Simulation summary

Calculations on Ca₃PdAg₂ (P4/mmm) with DFT-PBEsol yield a lowest q = 0 optical phonon frequency ν_opt (minus sign if imaginary) of 60.62 cm⁻¹, a ρ_ab (phonon-limited, 300 K) of 11.65 uOhm cm, a c-axis electron-phonon resistivity at 300 K of 12.85 uOhm cm, an electron-phonon coupling constant λ of 0.294 and a mean free path l_e of conduction electrons at 300 K of 11.35 nm.
Calculations on Mo₂Si (I4/mcm) (with the lattice vectors of Ta₂Si) with hybrid DFT (HSE06) yield a lowest q = 0 optical phonon frequency ν_opt (minus sign if imaginary) of 75.58 cm⁻¹.